We ran r2SCAN+D3(BJ)-ATM on KIrS2 (R-3m) (remark: without LO-TO splitting) and found that its highest Γ-point phonon frequency is 351 1/cm. We ran HSE06+SOC on holes in HgGa4P4Se (R3m) and found that its S (300 K, doping 1e+18 cm⁻³) is 435 μV K⁻¹, its S (300 K, doping 1e+19 cm⁻³) is 240 μV K⁻¹, its S (300 K, doping 1e+20 cm⁻³) is 75 μV K⁻¹ and its S (300 K, doping 1e+21 cm⁻³) is 33 μV K⁻¹.